Simulation summary

Crystal, Space group, Method, Result
Th2TcAl3, R-3m, r2SCAN meta-GGA, "cell volume (hexagonal axes, Z = 3) 367.2 Å³"
SnGe, P63mc, r2SCAN meta-GGA, cell volume 114.9 Å³; number of formula units Z 2
Hf₂S₃, "C2/m, #12", r2SCAN meta-GGA, cell volume (Z = 4) 395.4 Å³
MoGeSi, "P2₁/m, #11", PET-OMAD-S (machine-learned potential), cell volume (Z = 4) 176.2 Å³
ordered Sr₀.₅Ca₀.₅TiO₃, "P4/mmm, #123", DFT (PBE), cell volume (10 atoms) 119.6 Å³
CdBeO₂, "I4̄2d, #122", CHGNet 0.3.0 (machine-learned potential), cell volume (Z = 4) 171.9 Å³
Ga₃AlIn₄O₁₂, "R3, #146", DFT (PBE), cell volume (hexagonal axes) 674.8 Å³; number of formula units Z 3
TlLaCa₂, "I4̄, #82", r²SCAN+rVV10, cell volume 1139 Å³; number of formula units Z 8; volume per atom 35.60 Å³
Mn₃Fe₂NbP₆O₂₄, "P1, #1", r²SCAN+U, cell volume 448.2 Å³; number of atoms in the cell 36
BaNi3, R-3m, SevenNet-l3i5 (machine-learned potential), "cell volume (hexagonal axes, Z = 3) 228.9 Å³; volume per atom 19.08 Å³"
SnCuV₂, "P4/nmm, #129", r2SCAN meta-GGA, cell volume 375.4 Å³; number of atoms in the cell 24
Pb2Fe2O5, Fdd2, r²SCAN+U, cell volume 1165 Å³; number of atoms in the cell 72; volume per atom 16.18 Å³